Sr2GeO2S2 in C2/m; WC; electron band mass: 0.33 mₑ
HfO2 in Pca21, Sr on Hf's site next to a vacancy of O; HSE; charge-state transition level (0/-) referenced to the VBM: 4.29 eV; charge-state transition level (0/-) under the CBM: 1.79 eV; charge-state transition level (-/2-) referenced to the VBM: 4.91 eV; charge-state transition level (-/2-) under the CBM: 1.18 eV; charge-state transition level (2-/4-) referenced to the VBM: 5.57 eV; charge-state transition level (2-/4-) under the CBM: 0.51 eV